Computed values

Cs2HgCdCl6 [Fm-3m] by r2SCAN+rVV10 → calculated least direct gap with spin-orbit coupling 1.03 eV
BiSc3S6 [P21/m] by r²SCAN → calculated least direct gap with spin-orbit coupling 1.65 eV
NaAuThTe3 [Cmcm] by r2SCAN+rVV10 → calculated least direct gap with spin-orbit coupling 1.00 eV
K5AlW6O22 [C2] by r²SCAN → calculated least direct gap with spin-orbit coupling 4.04 eV
C7H6HgI2N2 [P21/c] by r2SCAN+rVV10 → calculated least direct gap with spin-orbit coupling 2.55 eV
OsSbS [P21/c] by r²SCAN → calculated least direct gap with spin-orbit coupling 1.37 eV; vs lab value: band gap = 1.2 eV (thermal gap, from data above 700 K, resistivity vs temperature)